Calculated properties

- RbScGeCl6 [P312]: PBEsol unit-cell volume 276.9 Å³, number of formula units Z 1
- YAuSe2 [R-3m]: WC unit-cell volume (hexagonal axes) 355.2 Å³, number of atoms in the cell 12
- tetragonal Al$_4$GaN$_5$ [I-4, no. 82]: r²SCAN unit-cell volume 212.2 Å³, number of formula units Z 2
- orthorhombic PuAg$_2$F$_6$ [Immm, no. 71]: r²SCAN+U unit-cell volume 270.5 Å³, number of formula units Z 2, volume per atom 15.03 Å³
- ferroelectric NaNO$_2$: r²SCAN unit-cell volume 103.6 Å³, number of formula units Z 2
- tetragonal Zr$_2$Hf$_2$O [P4/mmm, no. 123]: r²SCAN unit-cell volume (Z = 1) 92.30 Å³
- tetragonal IrLaAs [I4$_1$md, no. 109]: r²SCAN unit-cell volume 265.7 Å³, number of atoms in the cell 12, volume per atom 22.14 Å³
- monoclinic PtTi$_2$HfS$_8$ [C2/m, no. 12]: r²SCAN unit-cell volume 492.8 Å³, number of atoms in the cell 24, volume per atom 20.53 Å³
- rock-salt ZnO [Fm-3m, no. 225]: PBEsol unit-cell volume 77.62 Å³, number of formula units Z 4
- tetragonal AlCd$_2$AgS$_4$ [I-42m, no. 121]: PBEsol unit-cell volume (16 atoms) 362.9 Å³
- tetragonal CuCoLa$_2$Mg [P4/mmm, no. 123]: MACE-MPA-0 (machine-learned potential) unit-cell volume (Z = 1) 132.2 Å³
- ZrSi2O6 [C2]: PET-OMAD-S (machine-learned potential) unit-cell volume (18 atoms) 281.9 Å³
- BiSbSeTe2 [Cm]: PBE+D3(BJ) unit-cell volume (Z = 4) 617.2 Å³
- orthorhombic ZnPtNi$_4$ [Cmmm, no. 65]: r²SCAN unit-cell volume (12 atoms) 141.7 Å³
- orthorhombic NbZr$_2$ [Cmcm, no. 63]: HSE06 unit-cell volume 256.7 Å³, number of atoms in the cell 12
- tetragonal Be$_2$TeS [I-42d, no. 122]: r²SCAN unit-cell volume 291.0 Å³, number of formula units Z 4, volume per atom 18.19 Å³
- orthorhombic Al$_7$InN$_2$P$_6$ [Pmm2, no. 25]: r²SCAN unit-cell volume 289.2 Å³, number of formula units Z 1
- PdIn [Pm-3m]: PBEsol unit-cell volume 34.27 Å³, number of formula units Z 1
- rhombohedral ZrBi$_2$Cs$_2$O$_6$ [R-3m, no. 166]: r²SCAN unit-cell volume (hexagonal axes, Z = 3) 693.0 Å³, volume per atom 21.00 Å³
- CuGeO3 [C2/m]: MACE-MPA-0+D3(BJ) (machine-learned potential) (remark: not the ground state) unit-cell volume 237.0 Å³, number of formula units Z 4
- hexagonal Rh$_3$V [P6$_3$/mmc, no. 194]: r²SCAN unit-cell volume (8 atoms) 107.3 Å³
- orthorhombic CrFeMg$_{30}$O$_{32}$ [Pmmm, no. 47]: r²SCAN+U unit-cell volume 599.7 Å³, number of formula units Z 1
- monoclinic NpGa$_2$SrBr$_8$ [P2/m, no. 10]: r²SCAN+rVV10 unit-cell volume 421.4 Å³, number of formula units Z 1
- rhombohedral InScSe$_2$ [R3m, no. 160]: HSE06 unit-cell volume (hexagonal axes) 307.9 Å³, number of formula units Z 3